Computed values

Q: What does PET-OMat-S (machine-learned potential) give for CrMo3N2 (space group C2/m)?
A: The unit cell volume (24 atoms) is 277.3 Å³.

Task: estimate the r2SCAN result for K2Zn2Be2Si3O11 (space group Imma).
Answer: unit cell volume (Z = 4) 973.6 Å³

Task: estimate the r2SCAN result for WCoNi2 (space group No. 59).
Answer: unit cell volume (Z = 2) 92.72 Å³

Task: estimate the rigid-ion Morse (force field) result for X2-Sc2SiO5 (space group No. 15).
Answer: unit cell volume (Z = 8) 772.5 Å³